1. orthorhombic SrHfO3 in Pnma, no. 62: r2SCAN α_V/3 at 300 K 7.9 ppm/°C, linear thermal expansivity α averaged over the range 300–1000 K 8.9 ppm/°C, fully quasi-harmonic thermal expansion coefficient at 300 K 8.2 ppm/°C, Grüneisen parameter γ at 300 K 1.55, thermal pressure coefficient at 300 K 3.9 MPa/K, volumetric expansion from zero-point vibrations relative to the static lattice 0.57 % of volume [expt.: linear thermal expansion coefficient 11.3 10⁻⁶/K (orthorhombic perovskite, ceramic, 300 to 1100 K, average linear, high-temperature X-ray diffraction)]